Simulation summary

| compound | symmetry | functional | result |
|---|---|---|---|
| MgRu2Ta | No. 123 | DFT-r2SCAN | unscreened plasma energy of the conduction electrons 5.31 eV; lowest of the three principal unscreened plasma energies 4.40 eV; lowest plasmon energy 14.35 eV; solar absorptivity of the opaque material 46 %; light transmittance τ_v of a 10 nm layer 19 %; width of the energy range where the principal components of Re ε differ in sign 0.00 eV |
| FeZnZr2 | No. 123 | DFT-r2SCAN | unscreened plasma energy of the conduction electrons 3.73 eV; lowest of the three principal unscreened plasma energies 3.46 eV; lowest plasmon energy 15.31 eV; solar absorptivity of the opaque material 46 %; light transmittance τ_v of a 10 nm layer 24 %; width of the energy range where the principal components of Re ε differ in sign 0.00 eV |
| MgRh5Al6 | Immm | DFT-r2SCAN | unscreened plasma energy of the conduction electrons 3.84 eV; lowest of the three principal unscreened plasma energies 3.52 eV; lowest plasmon energy 19.73 eV; −ε_1/ε_2 at 633 nm 0.34; solar absorptivity of the opaque material 43 %; light transmittance τ_v of a 10 nm layer 42 % |
| GaIn3Mg12 | No. 123 | DFT-r2SCAN | unscreened plasma energy of the conduction electrons 7.45 eV; lowest of the three principal unscreened plasma energies 7.33 eV; lowest plasmon energy 11.57 eV; −ε_1/ε_2 at 633 nm 1.7; solar absorptivity of the opaque material 17 %; light transmittance τ_v of a 10 nm layer 19 % |
| Al8V | No. 139 | DFT-r2SCAN | unscreened plasma energy of the conduction electrons 3.70 eV; lowest plasmon energy 16.48 eV; −ε_1/ε_2 at 633 nm 0.48; solar absorptivity of the opaque material 25 %; light transmittance τ_v of a 10 nm layer 9 %; interband ε_2 averaged over 800–2500 nm 97 |
| Cu3Sr2 | No. 63 | DFT-r2SCAN | unscreened plasma energy of the conduction electrons 4.21 eV; lowest of the three principal unscreened plasma energies 3.71 eV; lowest plasmon energy 6.80 eV; −ε_1/ε_2 at 633 nm 0.51; solar absorptivity of the opaque material 38 %; light transmittance τ_v of a 10 nm layer 40 % |
| Au3CaIn3 | No. 59 | DFT-r2SCAN | unscreened plasma energy of the conduction electrons 4.98 eV; lowest of the three principal unscreened plasma energies 4.50 eV; lowest plasmon energy 10.22 eV; −ε_1/ε_2 at 633 nm 0.95; solar absorptivity of the opaque material 29 %; light transmittance τ_v of a 10 nm layer 28 % |
| Pt5Sr2Zn5 | No. 47 | DFT-r2SCAN | unscreened plasma energy of the conduction electrons 4.53 eV; lowest of the three principal unscreened plasma energies 3.28 eV; lowest plasmon energy 11.69 eV; −ε_1/ε_2 at 633 nm 0.65; solar absorptivity of the opaque material 36 %; light transmittance τ_v of a 10 nm layer 35 % |
| Fe2TaTi3 | No. 123 | DFT-r2SCAN | unscreened plasma energy of the conduction electrons 4.01 eV; lowest of the three principal unscreened plasma energies 3.13 eV; lowest plasmon energy 18.16 eV; solar absorptivity of the opaque material 41 %; light transmittance τ_v of a 10 nm layer 18 %; width of the energy range where the principal components of Re ε differ in sign 0.00 eV |
| Bi12CaIr4 | No. 204 | r²SCAN+rVV10 | unscreened plasma energy of the conduction electrons 2.18 eV; lowest plasmon energy 14.64 eV; solar absorptivity of the opaque material 42 %; light transmittance τ_v of a 10 nm layer 15 %; interband ε_2 averaged over 800–2500 nm 29 |
| Mg3NiRh2Zn3 | No. 189 | DFT-r2SCAN | unscreened plasma energy of the conduction electrons 5.31 eV; lowest of the three principal unscreened plasma energies 4.30 eV; lowest plasmon energy 13.44 eV; −ε_1/ε_2 at 633 nm 0.52; solar absorptivity of the opaque material 34 %; light transmittance τ_v of a 10 nm layer 29 % |
| CuSeS | P2/m | DFT-r2SCAN | unscreened plasma energy of the conduction electrons 4.67 eV; lowest of the three principal unscreened plasma energies 4.05 eV; lowest plasmon energy 19.49 eV; solar absorptivity of the opaque material 52 %; light transmittance τ_v of a 10 nm layer 69 %; width of the energy range where the principal components of Re ε differ in sign 0.00 eV |
| PdSiTe4 | C2/m | r²SCAN+rVV10 | unscreened plasma energy of the conduction electrons 1.71 eV; lowest of the three principal unscreened plasma energies 1.64 eV; lowest plasmon energy 17.66 eV; solar absorptivity of the opaque material 46 %; light transmittance τ_v of a 10 nm layer 23 %; width of the energy range where the principal components of Re ε differ in sign 0.00 eV |
| Ge2Mg3 | No. 96 | DFT-r2SCAN | unscreened plasma energy of the conduction electrons 3.06 eV; lowest of the three principal unscreened plasma energies 2.98 eV; lowest plasmon energy 14.45 eV; −ε_1/ε_2 at 633 nm 0.09; solar absorptivity of the opaque material 35 %; light transmittance τ_v of a 10 nm layer 13 % |
| Ni4Zn | I4/m | DFT-r2SCAN | unscreened plasma energy of the conduction electrons 5.69 eV; lowest plasmon energy 11.20 eV; −ε_1/ε_2 at 633 nm 0.60; solar absorptivity of the opaque material 29 %; light transmittance τ_v of a 10 nm layer 23 %; width of the energy range where the principal components of Re ε differ in sign 0.00 eV |
| AsTe3Y4 | No. 65 | r²SCAN+rVV10 | unscreened plasma energy of the conduction electrons 3.38 eV; lowest of the three principal unscreened plasma energies 3.00 eV; lowest plasmon energy 16.30 eV; solar absorptivity of the opaque material 56 %; light transmittance τ_v of a 10 nm layer 67 %; width of the energy range where the principal components of Re ε differ in sign 0.00 eV |